First-principles data

- ordered In0.75Ga0.25N (Cm, #8): strained cells' stresses (r2SCAN) longitudinal elastic modulus (AMSET input) 237 GPa